With r2SCAN meta-GGA, we obtain for BaSnV$_{2}$O$_{8}$ in P$\bar{3}$, trigonal (T/K = 300) a median free path ℓ of the phonons that carry heat of 1.5 nm, a median group velocity v$_{g}$ of the heat carriers of 2.0 km s⁻¹ and a median τ$_{ph}$ (heat carriers) of 0.81 ps.
Calculations on Ga$_{2}$V$_{2}$O$_{7}$ in C2/c, monoclinic (T/K = 600) with r2SCAN+U yield a median free path ℓ of the phonons that carry heat of 4.5 nm, a median group velocity v$_{g}$ of the heat carriers of 2.9 km s⁻¹ and a median τ$_{ph}$ (heat carriers) of 1.4 ps.